Zr₂TiN₃ (P2/m) by PW91 -> volume of the conventional unit cell 137.4 Å³, number of atoms in the cell 12
ZrMoS₂Te₂ (P6̄m2) by optPBE-vdW -> unit cell volume (6 atoms) 141.4 Å³
BeHgMgTe₃ (Imm2) by revPBE0 -> volume of the unit cell 367.8 Å³, number of atoms in the cell 12, volume per atom 30.65 Å³
NaLiTeO4 (I-4) by SCAN0 -> conventional cell volume 219.1 Å³, number of atoms in the cell 14, volume per atom 15.65 Å³
perovskite KZnF3 (Pm-3m) by GGA-PBEsol -> unit cell volume (5 atoms) 66.53 Å³
NaAgGaAlO₄ (Pc) by HSE -> unit-cell volume 209.0 Å³, number of atoms in the cell 16
BaCaS₄ (P2/c) by GGA-PBEsol -> unit cell volume 304.3 Å³, number of atoms in the cell 12
CuBiSeTe (R-3m) by HSE06+D3 -> conventional cell volume (hexagonal axes, Z = 6) 643.7 Å³
Ti₂Nb₂SeS (Imma) by r2SCAN+D3(BJ)-ATM -> cell volume 428.4 Å³, number of formula units Z 4
BaHg₂Sn₂ (I4/mmm) by r²SCAN -> cell volume (10 atoms) 301.1 Å³
AgCuCdSiS4 (I-4) by Hartree-Fock (remark: doubtful: it relaxed to a cell whose proportions differ from the given one's by over 8%) -> volume of the unit cell 381.7 Å³, number of formula units Z 2, volume per atom 23.85 Å³
half-Heusler TiPdSn by DFT-LDA -> cell volume 223.7 Å³, number of formula units Z 4, volume per atom 18.64 Å³
Sr3CaMnTi3O12 (Pma2) by r2SCAN+U -> unit cell volume 461.6 Å³, number of atoms in the cell 40
BaSnO₃ (R3̄c) by r²SCAN -> volume of the unit cell (hexagonal axes) 423.1 Å³, number of formula units Z 6
MgAl₂Se₄ (P4̄2m) by r2SCAN-L -> unit-cell volume 175.1 Å³, number of formula units Z 1
TaNbAsN (Pmm2) by HSE -> unit cell volume (8 atoms) 111.5 Å³
Pb₃MgO (Pm3̄m) by HSEsol+SOC -> conventional cell volume (5 atoms) 120.1 Å³
Fr₂Li₁₁Bi₃Te₂ (R3m) by r2SCAN+D4 -> volume of the unit cell (hexagonal axes) 1596 Å³, number of formula units Z 3
Sr5InAl5 (P-6m2) by r²SCAN -> conventional cell volume (Z = 1) 322.0 Å³
Be₂V₂O₇ (C2/c) by r²SCAN -> unit cell volume (44 atoms) 506.4 Å³
Ni4TiSnO8 (F-43m) by rigid-ion Morse (force field) (remark: not the ground state) -> unit cell volume 614.6 Å³, number of formula units Z 4
Sr2PtAuZn2Si4 (C222) by PET-OMat-S (machine-learned potential) -> unit cell volume (Z = 2) 382.8 Å³
ZrO₂ (P4̄2₁m) by r²SCAN -> unit-cell volume (12 atoms) 133.1 Å³, volume per atom 11.09 Å³
naquite (FeSi) by GGA-PBE -> conventional cell volume 87.83 Å³, number of formula units Z 4